{"compound": "CuTaO₃", "space_group": "#12", "method": "r2SCAN", "cohesive energy Ec including the spin-orbit interaction [eV/atom]": 6.26}